Simulation summary

Crystal	Space group	Theory	Result
V<sub>4</sub>Fe<sub>3</sub>Co	No. 123	r2SCAN + spin-orbit coupling	Co orbital moment for magnetization along the c axis 0.035 μ_B; μ<sub>orb</sub> of Co (spins ∥ a) 0.037 μ_B
Fe<sub>3</sub>Ga	No. 223	r2SCAN + spin-orbit coupling	μ<sub>orb</sub> of Fe (spins ∥ a) 0.048 μ_B
LaFe<sub>2</sub>GeN	No. 63	r2SCAN + spin-orbit coupling	m<sub>orb</sub>(Fe) for M ∥ b 0.064 μ_B; μ<sub>orb</sub> of Fe (spins ∥ a) 0.042 μ_B
CrVO<sub>2</sub>Br<sub>2</sub>	No. 25	r2SCAN + spin-orbit coupling	μ<sub>orb</sub> of Cr (spins ∥ a) -0.014 μ_B; μ<sub>orb</sub> of V (spins ∥ a) -0.033 μ_B; m<sub>orb</sub>(Cr) for M ∥ b -0.013 μ_B; m<sub>orb</sub>(V) for M ∥ b -0.027 μ_B